Computed values

| Compound | Symmetry | Theory | Result |
|---|---|---|---|
| BaMn$_{2}$Se$_{3}$ | #63 | r2SCAN+rVV10 shifted to the HSE06 gap | refractive index in the long-wavelength limit 2.55; high-frequency dielectric constant 6.50; refractive index n (λ = 589 nm) 2.78; long-wavelength Δn 0.126; birefringence Δn at 589 nm 0.252; energy at which direct absorption first reaches 1 per micrometre 2.43 eV |
| Ba$_{5}$Ga$_{2}$Sb | #140 | r²SCAN | number of electrons in occupied 5p states per Ba atom 6.0; DOS-weighted average of E − E$_{F}$ over occupied Ba 5p states -14.41 eV; number of electrons in occupied 4s states per Ga atom 1.5; DOS-weighted average of E − E$_{F}$ over occupied Ga 4s states -5.58 eV; number of electrons in occupied 4p states per Ga atom 3.1; DOS-weighted average of E − E$_{F}$ over occupied Ga 4p states -1.09 eV |
| GeSi$_{15}$C$_{16}$ | #6 | r2SCAN+rVV10 | magnetic moment per atom 0.00 μ_B/atom |
| Ga$_{3}$AlP$_{4}$ | #215 | r²SCAN | heat capacity per unit mass at 300 K 0.477 J/g·K |